DFT results

Task: estimate the r²SCAN result for strontium aluminum tantalate (Sr<sub>2</sub>AlTaO<sub>6</sub>) in C2/m, monoclinic.
Answer: unit-cell volume 236.8 Å³ and number of atoms in the cell 20

Task: estimate the GGA-PBEsol result for Pt<sub>3</sub>Te<sub>2</sub> in R32, rhombohedral.
Answer: unit-cell volume (hexagonal axes, 15 atoms) 311.8 Å³ and volume per atom 20.79 Å³

Task: estimate the r²SCAN result for La<sub>3</sub>SiN<sub>4</sub>F in Pnma, orthorhombic.
Answer: unit-cell volume (Z = 4) 530.6 Å³ and volume per atom 14.74 Å³

Task: estimate the GGA-PBEsol result for GaAlAs<sub>2</sub> in P3m1, trigonal.
Answer: unit-cell volume 91.28 Å³ and number of formula units Z 1

Task: estimate the PET-MAD-S 1.6 (machine-learned potential) result for HfMoN in P4/nmm, tetragonal.
Answer: unit-cell volume (6 atoms) 78.90 Å³

Q: What does HSEsol give for Ca<sub>2</sub>Cd<sub>2</sub>TeSe<sub>3</sub> in C2, monoclinic?
A: The unit-cell volume (16 atoms) is 523.7 Å³.

Task: estimate the r2SCAN+U result for Nb<sub>2</sub>VO<sub>4</sub> in Pbcn, orthorhombic.
Answer: unit-cell volume (Z = 4) 321.7 Å³ and volume per atom 11.49 Å³

Q: What does r²SCAN give for BaPt<sub>2</sub>Sb<sub>2</sub> in P4/nmm, tetragonal?
A: The unit-cell volume (10 atoms) is 243.4 Å³.